First-principles data

Ca2PdAl3 in P6_3/mmc, no. 194 was studied in DFT (r2SCAN), where its conventional cell volume (Z = 2) equals 241.1 Å³.
PbSc2B2S7 in R32 was studied in MACE-MPA-0 (machine-learned potential), where its conventional cell volume (hexagonal axes) equals 1060 Å³ and its number of formula units Z equals 3.
LaIrGeN in P4/nmm was studied in SevenNet-l3i5 (machine-learned potential), where its conventional cell volume equals 142.0 Å³ and its number of atoms in the cell equals 8.
BiTeI in P3m1, no. 156 was studied in vdW-DF-cx, where its conventional cell volume (3 atoms) equals 111.8 Å³ and its volume per atom equals 37.27 Å³.
Within r2SCANh, Li2SiO3 in Cmc2_1, no. 36 is found to have a conventional cell volume (Z = 4) of 232.3 Å³ and a volume per atom of 9.680 Å³.
Within optB88-vdW, SiSn in F-43m, no. 216 is found to have a conventional cell volume of 228.5 Å³ and a number of formula units Z of 4.
PtAgZn6 in P-6m2 was studied in DFT (r2SCAN), where its conventional cell volume equals 114.8 Å³ and its number of formula units Z equals 1.
Within DFT (r2SCAN), MgLaZn2Ga in I-4m2, no. 119 is found to have a conventional cell volume (10 atoms) of 208.5 Å³ and a volume per atom of 20.85 Å³.
Within DFT (r2SCAN), La3PdIn5 in P-62m, no. 189 is found to have a conventional cell volume (9 atoms) of 243.1 Å³.
Within r2SCAN+U, CuCr4O12 in C2, no. 5 is found to have a conventional cell volume of 466.5 Å³ and a number of atoms in the cell of 34.
Nb3Tc2Ru2Zn2 in I4/mmm was studied in DFT-PBEsol, where its conventional cell volume (18 atoms) equals 267.8 Å³ and its volume per atom equals 14.88 Å³.
MnFeGa2 in R-3m, no. 166 was studied in DFT (r2SCAN), where its conventional cell volume (hexagonal axes, 156 atoms) equals 2154 Å³ and its volume per atom equals 13.81 Å³.
CsInCl4 in P42/nmc was studied in SevenNet-l3i5+D3(BJ) (machine-learned potential), where its conventional cell volume equals 453.7 Å³ and its number of atoms in the cell equals 12.
In2AlGaO6 in R3, no. 146 was studied in PET-OMAD-S+D3(BJ) (machine-learned potential), where its conventional cell volume (hexagonal axes, 30 atoms) equals 321.5 Å³.
Within DFT (r2SCAN), Na3P11 in Pbcn, no. 60 is found to have a conventional cell volume (Z = 4) of 1286 Å³ and a volume per atom of 22.96 Å³.
Mg3SeTe2 in P6_3mc, no. 186 was studied in DFT-PBE, where its conventional cell volume (Z = 2) equals 381.6 Å³.
LaPtAuCd2 in P4/nmm, no. 129 was studied in PET-MAD-S 1.6 (machine-learned potential), where its conventional cell volume (Z = 2) equals 227.4 Å³.
YLuAl2O6 in I-42m, no. 121 was studied in PBE+SOC, where its conventional cell volume equals 204.1 Å³ and its number of formula units Z equals 2.
Within hybrid DFT (HSE06), Zr2Ni3 in Cmce, no. 64 is found to have a conventional cell volume of 302.6 Å³ and a number of formula units Z of 4.
Within DFT (r2SCAN), MnNi4Al3 in Im-3m is found to have a conventional cell volume of 189.9 Å³ and a number of atoms in the cell of 16.
Within r2SCAN+rVV10, CsSbBr4 in P2_1/c, no. 14 is found to have a conventional cell volume (24 atoms) of 896.2 Å³.
Within PET-MAD-S 1.6 (machine-learned potential), Ba3MgN in Pm-3m, no. 221 is found to have a conventional cell volume of 175.9 Å³ and a number of atoms in the cell of 5.
Cu3BiS4 in I-42m was studied in PET-MAD-S 1.6 (machine-learned potential), where its conventional cell volume (16 atoms) equals 323.7 Å³ and its volume per atom equals 20.23 Å³.
Ti2Nb5 in R-3m, no. 166 was studied in hybrid DFT (HSE06), where its conventional cell volume (hexagonal axes, Z = 3) equals 369.2 Å³.